First-principles data

Crystal, Space group, Case, Functional, Remark, Result
Br1 I1 Nb1 O1, C2, -, hybrid DFT (HSE06), -, "calculated smallest valence-to-conduction band separation at the same k-point 1.87 eV; calculated band-gap energy (incl. SOC) 1.54 eV; calculated direct gap Eg,dir with spin-orbit coupling included 1.78 eV"
HfZrNi2, Amm2, -, DFT (r2SCAN), -, C44 7.6 GPa; C55 94.4 GPa; C66 80.0 GPa
Ba2CuSe3, Immm, -, DFT (PBEsol), -, wavenumber of the lowest-lying optical phonon at the Brillouin zone centre (negative if imaginary) 49.61 cm^-1
Al1 Cr3 Se8 Zn2, R-3m, -, r²SCAN shifted to the HSE06 gap, -, calculated excess of the optical onset over the energy gap 0.41 eV; energy at which direct absorption first reaches 10 per micrometre 2.40 eV; α_dir(589 nm) 0.19 per μm; ideal solar cell efficiency for a 0.5 μm thick absorber with direct absorption only 14.9 %
La4 O7 S3 Si2, I4_1/amd, "lanthanum-site magnesium, 16h site at (0, 0.01, 0.34), under the most favorable growth conditions for the defect", r²SCAN with HSE06 band edges, further charges may be stable, defect formation energy at mid-gap 0.89 eV
Ag2 Ho4 O7, C2/m, -, DFT (r2SCAN), -, formation energy per atom -2.99 eV/atom
C12H12FeO6, P2_1/c, -, r²SCAN+rVV10, -, C46 -8.0 GPa
Bi2ScSe4Cl, C2/m, -, r²SCAN+rVV10, -, "lattice thermal conductivity along the most conductive direction at 300 K (BTE, r2SCAN) 1.63 W m⁻¹ K⁻¹"
Cu3 In2 Ni1, P-3m1, +2.4% equibiaxial strain in (10-10), DFT (PBEsol), doubtful, energy difference ΔE with respect to the unstrained lattice 6.929 meV per atom
Ta3N5, Cmcm, -1.5% uniaxial strain along [100], DFT (r2SCAN), -, me* 0.45 m_0
ordered ZnSe0.2S0.8, I-4m2, -, DFT (r2SCAN), signs depend on the cell's orientation, d15 -2.0 pC/N; d31 -1.0 pC/N
"non-crystalline HfO2-Al2O3-ZrO2-TiO2 (19.8 mol% ZrO2, 9.9 mol% Al2O3 and 5.5 mol% TiO2, balance HfO2)", -, -, r²SCAN+rVV10, a learned potential made the glass, dens. 7.60 g/cm3